Simulation summary

Q: What does PET-MAD-S 1.6 (machine-learned potential) give for trigonal Cu2YP2 (space group P-3m1, #164) (remark: without LO-TO splitting)?
A: The highest phonon wavenumber at q = 0 (without LO–TO splitting) is 343 cm⁻¹.

Task: estimate the DFT (r2SCAN) result for rhombohedral Sn6AuNi5 (space group R-3, #148) (-2.25% biaxial strain parallel to (0001), zero out-of-plane strain) (remark: without LO-TO splitting).
Answer: highest phonon wavenumber at q = 0 (without LO–TO splitting) 267 cm⁻¹

Q: What does r2SCAN+rVV10 give for monoclinic BaAs2F8 (space group C2/m, #12) (remark: has imaginary modes; without LO-TO splitting)?
A: The highest phonon wavenumber at q = 0 (without LO–TO splitting) is 677 cm⁻¹.

Task: estimate the PET-OMat-S (machine-learned potential) result for BeAg2PbSe4 (space group I-4) (remark: without LO-TO splitting).
Answer: highest phonon wavenumber at q = 0 (without LO–TO splitting) 444 cm⁻¹

Task: estimate the SevenNet-l3i5 (machine-learned potential) result for rhombohedral Tl3SbF6 (space group R3, #146) (remark: without LO-TO splitting).
Answer: highest phonon wavenumber at q = 0 (without LO–TO splitting) 471 cm⁻¹

Task: estimate the DFT (LDA) result for tetragonal PbGe3 (space group P-4m2, #115) (with the lattice vectors of SnGe3) (remark: without LO-TO splitting).
Answer: highest phonon wavenumber at q = 0 (without LO–TO splitting) 269 cm⁻¹

Q: What does DFT-PBEsol give for hexagonal Ga2Ni4YLa (space group P-6m2, #187) (remark: without LO-TO splitting)?
A: The highest phonon wavenumber at q = 0 (without LO–TO splitting) is 252 cm⁻¹.

Q: What does DFT-PBEsol give for tetragonal Ba4H4IBr3 (space group I4mm, #107) (remark: without LO-TO splitting)?
A: The highest phonon wavenumber at q = 0 (without LO–TO splitting) is 844 cm⁻¹.